Computed values

compound; space group; method; result
orthorhombic Ge2RuO6; Pbcn; r2SCAN; "volume of the unit cell (Z = 4) 346.0 Å³; volume per atom 9.610 Å³"
monoclinic AgAl2S3I; Cm; r2SCAN; "volume of the unit cell (14 atoms) 344.7 Å³; volume per atom 24.62 Å³"
tetragonal TiSeN2S; I-4m2; PBE; volume of the unit cell (Z = 2) 148.1 Å³
monoclinic Sc3Hf2N4; C2/m; PBEsol; "volume of the unit cell 227.8 Å³; number of atoms in the cell 18"
tetragonal PbNd4Te3; I4/mmm; r2SCAN+rVV10; "volume of the unit cell 514.9 Å³; number of atoms in the cell 16"
Pd11Ag24Po; Cm; r2SCAN; volume of the unit cell (72 atoms) 1209 Å³
Gd2Co2Cu; Immm; r2SCAN; "volume of the unit cell 183.6 Å³; number of atoms in the cell 10"
monoclinic GaScO3; Cm; LDA; volume of the unit cell (20 atoms) 217.3 Å³
monoclinic Li4Ag2In; P2/m; r2SCAN+rVV10; "volume of the unit cell (Z = 2) 232.5 Å³; volume per atom 16.61 Å³"
HfGeN2; P4/mmm; PBE; "volume of the unit cell 47.79 Å³; number of formula units Z 1; volume per atom 11.95 Å³"
monoclinic HoCr2O5; P21/c; r2SCAN+U; volume of the unit cell (32 atoms) 347.5 Å³
cubic ordered Hf0.5Zr0.5Re2; F-43m; optB88-vdW; "volume of the unit cell 418.9 Å³; number of atoms in the cell 24"